Calculated properties

compound; symmetry; method; result
TiMnPd4; C2/m; r²SCAN; "closest Ti–Pd contact distance 2.67 Å; closest Mn–Pd contact distance 2.68 Å"
GaSrSi; P-6m2; r²SCAN; "closest Ga–Si contact distance 2.41 Å; closest Sr–Ga contact distance 3.38 Å"
CuGeO3; P-1; r²SCAN; "closest Ge–O contact distance 1.71 Å; closest Cu–O contact distance 1.89 Å"
MnMoV2B4; Pmm2; r²SCAN; "NN B–B separation 1.80 Å; closest Mn–B contact distance 2.22 Å; closest V–B contact distance 2.23 Å; closest Mo–B contact distance 2.28 Å"
MoKSbO5; P21/c; r²SCAN; "closest Mo–O contact distance 1.73 Å; closest Sb–O contact distance 1.97 Å; closest K–O contact distance 2.69 Å"
In7AuSr2; P-4m2; r²SCAN; "NN In–In separation 2.80 Å; closest Au–In contact distance 2.86 Å; closest Sr–In contact distance 3.61 Å"
UBi3Rb3Se8; R-3m; r²SCAN+rVV10; "closest U–Se contact distance 2.86 Å; closest Bi–Se contact distance 2.95 Å; closest Rb–Se contact distance 3.41 Å"
Sr5P9; Fdd2; r²SCAN; "NN P–P separation 2.18 Å; closest Sr–P contact distance 3.02 Å"
V4MnK2O12; P21/c; r²SCAN+U; "closest V–O contact distance 1.62 Å; closest Mn–O contact distance 2.10 Å; closest K–O contact distance 2.76 Å"
Hg3AsSe4Br; P63mc; r²SCAN+rVV10; "closest As–Se contact distance 2.42 Å; closest Hg–Se contact distance 2.58 Å; closest Hg–Br contact distance 3.07 Å"
Ni3P; P42/n; r²SCAN; closest Ni–P contact distance 2.20 Å
Fe2GeO5; Cmcm; r²SCAN+U; "closest Ge–O contact distance 1.82 Å; closest Fe–O contact distance 1.92 Å"
PuCrNa2S4; P2/m; r²SCAN; "closest Cr–S contact distance 2.54 Å; closest Pu–S contact distance 2.72 Å; closest Na–S contact distance 2.79 Å"
Ti2IrCu; P4/mmm; r²SCAN; "closest Ti–Cu contact distance 2.67 Å; closest Ti–Ir contact distance 2.67 Å"
Ni5SrSi3; Cmcm; r²SCAN; "closest Ni–Si contact distance 2.23 Å; closest Sr–Si contact distance 3.16 Å"
Fe(H2PO4)2·2H2O; P21/c; r²SCAN+U+rVV10; "closest H–O contact distance 0.99 Å; closest P–O contact distance 1.51 Å; closest Fe–O contact distance 2.11 Å"